| Formula | Space group | System | Functional | Remark | Result |
|---|---|---|---|---|---|
| BaPb2CdBr8 | P2/m | - | r2SCAN+rVV10 | - | mean Bader atomic volume of barium 28.5 Å3; mean Bader atomic volume of lead 25.6 Å3; mean Bader atomic volume of cadmium 17.3 Å3; mean Bader atomic volume of bromine 40.2 Å3 |
| Mg2Zr | Cmcm | - | r²SCAN | - | free-carrier plasma energy without interband screening 4.25 eV; lowest unscreened intraband plasma energy over electric-field directions 3.60 eV; energy of the lowest plasmon mode 12.67 eV; quasi-static Q_LSPR (−ε_1/ε_2) at 633 nm 0.49; opaque-surface solar absorptance α_sol 31 %; visible light transmittance of a 10 nm film 22 % |
| Sb3O2F5 | P2/c | - | r2SCAN+rVV10 | - | pressure coefficient dω/dp of the highest optical phonon 5.6 cm-1/GPa; γ_i of the highest-frequency mode 0.18; minimum mode Grüneisen parameter γ_min (ω ≥ 50 cm-1) -0.63; K 23 GPa |
| Ga5P2AsSb2 | Imm2 | - | PET-OMAD-S (machine-learned potential) | without LO-TO splitting | top zone-centre optical mode 333 cm^-1 |
| LiTl2CuS2 | Ibam | - | r2SCAN+rVV10 shifted to the HSE06 gap | - | computed E_onset − E_g 0.61 eV; direct absorption edge (α = 10 μm⁻¹) 2.14 eV; direct-transition absorption coefficient α(589 nm) 8.7 per μm; ideal solar cell efficiency η (thickness L = 0.5 μm, direct absorption) 16.3 % |
| CsPdH3 | P63/mmc | - | r²SCAN | - | C_abs/V of a small sphere in water (400–700 nm) 31 μm²/μm³; C_abs/V of a small sphere in water (700–1350 nm) 1.3 μm²/μm³ |
| Rb2K2OI2 | I4/mmm | O-site vacancy | r2SCAN+rVV10 with HSE06 band edges | further charges may be stable | ZPL (e⁻ capture at q = +2) 1.99 eV; lattice reorganization energy λ (e⁻ capture, initial q = +2) 0.50 eV; average vibrational quantum for electron capture by a centre of charge +2 16 meV; lower-bound Huang-Rhys factor for capture of an electron by the defect with charge +2 31.8; classical barrier for electron capture by multiphonon emission at a center of charge +2 1.12 eV; peak emission energy E_em for electron capture at charge +2 (if radiative) 1.49 eV |
| HfTi8 | I4/mmm | - | r²SCAN | - | elastic tensor component C11 182 GPa; elastic tensor component C12 51.6 GPa; elastic tensor component C13 97.6 GPa; elastic tensor component C33 133 GPa; elastic tensor component C44 66.9 GPa; elastic tensor component C66 20.1 GPa |
| AgS2O6Cl2 | P-1 | - | r2SCAN+rVV10 | - | computed lowest direct bandgap 0.85 eV |
| PrFe4As12 | Im-3 | - | r²SCAN | - | elastic tensor component C11 276 GPa; elastic tensor component C12 47.2 GPa; elastic tensor component C44 84.2 GPa |
| GaAl7N8 | Cm | O-for-N substitution, crystallographic site 4b, atomic coordinates (0.15, 0.25, 0.17) | r2SCAN with HSE06 band edges | - | no. of unpaired electrons for defect charge +1 0.00; no. of unpaired electrons for defect charge 0 1; no. of unpaired electrons for defect charge -1 0.00 |
| ZnSnP2(101)/ZnSiAs2(101) junction, lattice match 2 | - | - | HSE06 | not checked against measurements | VBM of ZnSnP2 relative to ZnSiAs2 -0.20 eV; CBM of ZnSnP2 relative to ZnSiAs2 -0.17 eV |
| Bi2ZnCoO6 | R3 | - | r2SCAN+U | - | largest sphere-integrated spin magnetic moment 0.16 μB |
| Cd3WN4 | I-42m | - | GGA-PBEsol | without LO-TO splitting | top zone-centre optical mode 870 cm^-1 |
| Cs2YbInI6 | Fm-3m | - | r2SCAN+rVV10 | - | magnitude of the Yb spin magnetic moment with spin-orbit coupling 0.30 μB |
| Ti3Mo2N6 | R-3m | - | r²SCAN | - | computed bandgap 0.00 eV |
| Ag3F | P21/m | - | r²SCAN | - | Ag 4d partial density of states at the Fermi level per eV per Ag atom 0.036; F 2p partial density of states at the Fermi level per eV per F atom 0.063 |
| Li3CuO3 | P42/mnm | p-type conduction | r2SCAN + SOC | The undoped crystal's own electrons and holes change the coefficient by 10 μV/K or more up to 10¹⁸ per cm³ at 900 K, and the second set's often at heavier doping and lower temperature too. Those values hang on the gap, and on giving electrons and holes the same relaxation time. r2SCAN usually makes a gap too narrow; The holes are so heavy that they may hop rather than move in bands, which the calculation assumes | Seebeck coefficient S at T = 300 K and doping concentration 1e+18 cm⁻³ 798 μV K⁻¹; Seebeck coefficient S at T = 300 K and doping concentration 1e+19 cm⁻³ 600 μV K⁻¹; Seebeck coefficient S at T = 300 K and doping concentration 1e+20 cm⁻³ 402 μV K⁻¹; Seebeck coefficient S at T = 300 K and doping concentration 1e+21 cm⁻³ 208 μV K⁻¹ |
| CoSi(001) contact to Si(001) with boron substituted for silicon at the interface | - | 1.35×10¹⁴ atoms/cm² | HSE06 | an idealized interface; the same calculation in r2SCAN failed its lab check | n-type SBH 0.94 eV; hole barrier height 0.21 eV |
| amorphous Ta-Y-La-O (cation ratio Ta:Y:La = 59:22:19) | - | - | r2SCAN+rVV10 | a learned potential made the glass; this method failed its lab check; its conductivities tend to be low | vibrational thermal conductivity at 100 K in the Allen–Feldman model 0.376 W/m·K; vibrational thermal conductivity at 150 K in the Allen–Feldman model 0.500 W/m·K; vibrational thermal conductivity at 200 K in the Allen–Feldman model 0.590 W/m·K; vibrational thermal conductivity at 250 K in the Allen–Feldman model 0.655 W/m·K; vibrational thermal conductivity at 400 K in the Allen–Feldman model 0.762 W/m·K; vibrational thermal conductivity at 500 K in the Allen–Feldman model 0.796 W/m·K |
| Ra2TlTaO6 | Fm-3m | - | r²SCAN | - | enthalpy of formation -2.61 eV per atom |
| C12H22Cl2CoN2O12 | P-1 | - | r2SCAN+U+rVV10 | - | number of 2p electrons per carbon atom in filled states 2.6; centre of gravity of the occupied C 2p states with respect to the top of the valence band -5.62 eV; number of 2p electrons per oxygen atom in filled states 4.9; centre of gravity of the occupied O 2p states with respect to the top of the valence band -4.09 eV; number of 3p electrons per chlorine atom in filled states 5.0; centre of gravity of the occupied Cl 3p states with respect to the top of the valence band -3.45 eV |
| K2Ni2NpS4 | C2/m | - | HSE06 | - | computed bandgap 1.70 eV |
| La4W6O23F | P-1 | - | HSE06 | - | mass per unit volume 6.44 g/cc |